Computed values

Formula & Space group & Method & Im ε$_{inter}$ at ħω = 0.5 eV & Im ε$_{inter}$ at ħω = 0.75 eV & Im ε$_{inter}$ at ħω = 1 eV & Im ε$_{inter}$ at ħω = 1.25 eV & Im ε$_{inter}$ at ħω = 1.5 eV & Im ε$_{inter}$ at ħω = 2 eV \\
\hline
BaRhSiN & P4/nmm & DFT-r2SCAN & 35 & 13 & 4.3 & 5.8 & 8.0 & 12 \\